Simulation summary

## Ba4SiI3 (P2/c)
r2SCAN+rVV10 results
unit cell volume: 681.9 Å³
number of formula units Z: 2